Computed values

Calculations on holes in orthorhombic SrTa₂N₄ in Cmcm with HSE06 + spin-orbit coupling yield a 300 K Seebeck coefficient when doped to 1e+18 carriers per cubic centimeter of 609 μV/K, a 300 K Seebeck coefficient when doped to 1e+19 carriers per cubic centimeter of 413 μV/K, a 300 K Seebeck coefficient when doped to 1e+20 carriers per cubic centimeter of 232 μV/K and a 300 K Seebeck coefficient when doped to 1e+21 carriers per cubic centimeter of 87 μV/K.

With r2SCAN + spin-orbit coupling, we obtain for electrons in rhombohedral ZnIn₂SnO₆ in R3 a 300 K Seebeck coefficient when doped to 1e+18 carriers per cubic centimeter of -293 μV/K, a 300 K Seebeck coefficient when doped to 1e+19 carriers per cubic centimeter of -120 μV/K and a 300 K Seebeck coefficient when doped to 1e+20 carriers per cubic centimeter of -31 μV/K.

With r2SCAN + spin-orbit coupling, we obtain for holes in monoclinic vanadium pentoxide in Cc a 300 K Seebeck coefficient when doped to 1e+18 carriers per cubic centimeter of 682 μV/K, a 300 K Seebeck coefficient when doped to 1e+19 carriers per cubic centimeter of 484 μV/K, a 300 K Seebeck coefficient when doped to 1e+20 carriers per cubic centimeter of 289 μV/K and a 300 K Seebeck coefficient when doped to 1e+21 carriers per cubic centimeter of 113 μV/K.

Calculations on holes in ZrSnO4 in C2/c with r2SCAN + spin-orbit coupling yield a 300 K Seebeck coefficient when doped to 1e+18 carriers per cubic centimeter of 660 μV/K, a 300 K Seebeck coefficient when doped to 1e+19 carriers per cubic centimeter of 462 μV/K, a 300 K Seebeck coefficient when doped to 1e+20 carriers per cubic centimeter of 269 μV/K and a 300 K Seebeck coefficient when doped to 1e+21 carriers per cubic centimeter of 121 μV/K.

Calculations on holes in PdGeO4 in C2/m with r2SCAN + spin-orbit coupling yield a 300 K Seebeck coefficient when doped to 1e+18 carriers per cubic centimeter of 682 μV/K, a 300 K Seebeck coefficient when doped to 1e+19 carriers per cubic centimeter of 484 μV/K, a 300 K Seebeck coefficient when doped to 1e+20 carriers per cubic centimeter of 290 μV/K and a 300 K Seebeck coefficient when doped to 1e+21 carriers per cubic centimeter of 120 μV/K.

Calculations on holes in rhombohedral GaRhF₆ in R3̄ with HSE06 + spin-orbit coupling (remark: The holes are so heavy that they may hop rather than move in bands, which the calculation assumes) yield a 300 K Seebeck coefficient when doped to 1e+18 carriers per cubic centimeter of 837 μV/K, a 300 K Seebeck coefficient when doped to 1e+19 carriers per cubic centimeter of 639 μV/K, a 300 K Seebeck coefficient when doped to 1e+20 carriers per cubic centimeter of 440 μV/K and a 300 K Seebeck coefficient when doped to 1e+21 carriers per cubic centimeter of 240 μV/K.

With HSE06 + spin-orbit coupling, we obtain for holes in tetragonal AgCuAl₂Te₄ in I4̄ a 300 K Seebeck coefficient when doped to 1e+18 carriers per cubic centimeter of 456 μV/K, a 300 K Seebeck coefficient when doped to 1e+19 carriers per cubic centimeter of 268 μV/K, a 300 K Seebeck coefficient when doped to 1e+20 carriers per cubic centimeter of 113 μV/K and a 300 K Seebeck coefficient when doped to 1e+21 carriers per cubic centimeter of 37 μV/K.

Calculations on holes in ScCuSi in Pnma with r2SCAN + spin-orbit coupling (remark: The undoped crystal's own electrons and holes change the coefficient by 10 μV/K or more up to 10²¹ per cm³ at 300 K, up to 10²¹ at 600 K and up to 10²¹ at 900 K, and the second set's often at heavier doping and lower temperature too. Those values hang on the overlap, and on giving electrons and holes the same relaxation time. r2SCAN can close a real gap. HSE06 gives these bands no gap) yield a 300 K Seebeck coefficient when doped to 1e+18 carriers per cubic centimeter of 9 μV/K, a 300 K Seebeck coefficient when doped to 1e+19 carriers per cubic centimeter of 9 μV/K, a 300 K Seebeck coefficient when doped to 1e+20 carriers per cubic centimeter of 9 μV/K and a 300 K Seebeck coefficient when doped to 1e+21 carriers per cubic centimeter of 11 μV/K.